DFT results

| Crystal | Space group | Case | Functional | Computed band gap E<sub>g</sub> [eV] | experimental value |
|---|---|---|---|---|---|
| AlPO<sub>4</sub> | I-4 | - | GW (G₀W₀@PBEsol) | 9.0 | AlPO4 (phase not stated): optical gap = 8.1 eV |
| RbCaH<sub>3</sub> | Pm-3m | - | hybrid DFT (HSE06) | 4.5 | - |
| Cs<sub>2</sub>PtBr<sub>6</sub> | - | slab cut parallel to the (110) plane, thickness: approx. 8 Å, indexing: ordered cell, substitution: Cl for outermost Br | HSE06@PBE | 2.9 | - |
| In<sub>4</sub>SiF<sub>8</sub> | P-1 | - | hybrid DFT (HSE06) | 0.2 | - |